DFT results

r2SCAN gives CuMnSrAs2 in I-4m2, No. 119 a principal component of the electric field gradient at the strontium site of 0.40 ×10²¹ V/m², a strontium electric field gradient (EFG) asymmetry parameter of 0.00, a Sr quadrupolar coupling constant CQ (absolute value) of 2.95 MHz, a highest pure quadrupole resonance frequency of strontium of 0.492 MHz, a principal component of the electric field gradient at the manganese site of 1.84 ×10²¹ V/m² and a manganese electric field gradient (EFG) asymmetry parameter of 0.00. r²SCAN shifted to the HSE06 gap+SOC gives BiLaOSe2 in P4/nmm, No. 129 a theoretical energy difference ΔE (absorption onset minus band gap) of 0.00 eV, a direct absorption coefficient at 589 nm of 51 per μm and an ideal solar cell efficiency for a 0.5 μm thick absorber with direct absorption only of 13.4 %. r²SCAN+U+rVV10 predicts that Rb2HgFeBr6 in C2/m has a ΔHf of -1.21 eV atom⁻¹. r²SCAN+SOC gives Ni15Co2Sc2 in R-3m, No. 166 a spin magnetisation of 0.59 T. r2SCAN gives Mn3W2Si in P63/mmc, No. 194 an optical absorption per unit volume of a small spherical particle in water between 400 and 700 nm of 11 μm²/μm³ and an optical absorption per unit volume of a small spherical particle in water between 700 and 1350 nm of 3.6 μm²/μm³. r²SCAN+SOC predicts that Zn3La in Pmmn, No. 59 has a density of states within about 0.2 eV of the Fermi energy of 0.661 states/eV per atom. r²SCAN+rVV10 gives GdHI2 in P63/mmc, No. 194 a density-of-states mass of conduction electrons of 33 mₑ, an effective density of states for electrons at T = 300 K of 4.8e+21 cm^-3, an energy separation to the next conduction band of the same spin of 0.00 eV, a mh of 1.2 mₑ, a density-of-states mass md* for holes of 2.0 mₑ and an effective density of states in the valence band at 300 K of 7.1e+19 cm^-3. HSE06+SOC predicts that valence-band holes in MgCa2Sb2 in Cmc21, No. 36 has a 300 K Seebeck coefficient when doped to 1e+18 carriers per cubic centimeter of 355 μV/K, a 300 K Seebeck coefficient when doped to 1e+19 carriers per cubic centimeter of 173 μV/K and a 300 K Seebeck coefficient when doped to 1e+20 carriers per cubic centimeter of 58 μV/K. r2SCAN gives IrHfBiO6 in P-31c, No. 163 a shortest Ir–O distance of 1.97 angstrom, a shortest Hf–O distance of 2.08 angstrom and a shortest Bi–O distance of 2.36 angstrom. G0W0 with spin-orbit coupling predicts that SnAu3KSi2Te6 in P312, No. 149 has a theoretical energy gap of 1.26 eV. r2SCAN gives Zn3Rh2NiMg3 in P-62m, No. 189 an ε′(633 nm) of -8.5 and an imaginary permittivity ε″ at 633 nm of 16. HSE06 predicts that the silicon-hydrogen pair (Si_Ga–H_i) in GaN has a metastable trap level Et − Ev (0/+1) of 1.30 eV and a metastable trap depth Ec − Et (0/+1) of 1.90 eV.